Calculated properties

According to rVV10, trigonal MoSnSSe3 (space group P3m1, No. 156) (under an applied pressure of 1.5 GPa) has a minimum optical phonon frequency ω_min at the Γ point (imaginary modes negative) of 30.48 cm^-1.
At the r²SCAN level, rhombohedral Mn3Ga4 (space group R-3m, No. 166) shows a unit cell dimension a of 4.221 Å, a lattice constant c of 19.91 Å, a mass density of 7.193 g/cc, an average nearest-neighbor distance of 2.515 Å and a shortest interatomic distance d_min of 2.473 Å.